Simulation summary

hexagonal GeO2 / LDA / volume of the unit cell (9 atoms): 111.5 Å³ / volume per atom: 12.39 Å³
CaPb2Te3 (Immm) / r2SCAN / volume of the unit cell: 411.6 Å³ / number of formula units Z: 2
Pd3Cu (I4/mmm) / PBEsol / volume of the unit cell: 110.7 Å³ / number of formula units Z: 2
ZrNbSi2 (Pmmm) / MACE-MPA-0 (machine-learned potential) / volume of the unit cell (Z = 1): 67.54 Å³